{"formula": "MnCoGe", "sg": "I4mm, tetragonal", "xc": "PBEsol", "volume of the conventional unit cell [Å³]": 69.80, "number of formula units Z": 2}
{"formula": "In2Ga2PSb3", "sg": "R3m", "xc": "PET-OMAD-S (machine-learned potential)", "unit cell volume (hexagonal axes) [Å³]": 702.0, "number of atoms in the cell": 24}
{"formula": "ScGa15S16", "sg": "P3m1, trigonal", "xc": "HSE06+D3", "volume of the conventional unit cell [Å³]": 677.8, "number of atoms in the cell": 32}
{"formula": "rock-salt LaP", "xc": "AM05", "unit-cell volume [Å³]": 214.8, "number of formula units Z": 4}
{"formula": "Sr3Ag2Zn2", "sg": "C2/m, monoclinic", "xc": "r²SCAN", "volume of the conventional unit cell [Å³]": 409.6, "number of formula units Z": 2, "volume per atom [Å³]": 29.26}
{"formula": "Hf3ZrS8", "sg": "R-3m", "xc": "rev-vdW-DF2", "unit cell volume (hexagonal axes) [Å³]": 816.0, "number of formula units Z": 3}
{"formula": "Cu2InGaO4", "sg": "P-6m2, hexagonal", "xc": "r²SCAN", "unit cell volume [Å³]": 196.3, "number of atoms in the cell": 16}
{"formula": "Mg3GeC2N6", "sg": "C2/m, monoclinic", "xc": "r²SCAN", "volume of the conventional unit cell [Å³]": 281.7, "number of atoms in the cell": 24, "volume per atom [Å³]": 11.74}
{"formula": "Hf3Ti5N4", "sg": "Amm2", "xc": "PET-OMat-S (machine-learned potential)", "cell volume V [Å³]": 326.6, "number of formula units Z": 2}
{"formula": "Al3P2As", "sg": "P3m1", "xc": "PBEsol", "volume of the unit cell [Å³]": 129.3, "number of formula units Z": 1, "volume per atom [Å³]": 21.54}
{"formula": "Al2In6P2Sb5As", "sg": "Cm", "xc": "PET-OMAD-S (machine-learned potential)", "cell volume [Å³]": 954.4, "number of formula units Z": 2}
{"formula": "NaPrRuH6", "sg": "F-43m", "xc": "PBEsol", "conventional cell volume [Å³]": 357.2, "number of formula units Z": 4}
{"formula": "ScAlO3", "sg": "R3m, rhombohedral", "xc": "PBE+D3(BJ)", "volume of the conventional unit cell (hexagonal axes, 15 atoms) [Å³]": 167.4}
{"formula": "Ag2InGaSe4", "sg": "I-4, tetragonal", "xc": "HSE06", "volume of the unit cell (16 atoms) [Å³]": 426.2}
{"formula": "SnHf2SiO8", "sg": "Immm, orthorhombic", "xc": "r²SCAN", "cell volume [Å³]": 268.7, "number of formula units Z": 2}
{"formula": "Eu4CoIn", "sg": "F-43m, cubic", "xc": "PBE+U", "unit cell volume (Z = 16) [Å³]": 3093, "volume per atom [Å³]": 32.22}